- 1L-YOI/1L-SiH: r2SCAN+rVV10 with HSE06 band edges electron barrier from SiH into YOI 0.245 eV
- 1L-antimonene/1L-WSi2N4: r2SCAN+rVV10 with HSE06 band edges electron barrier from WSi2N4 into antimonene -0.398 eV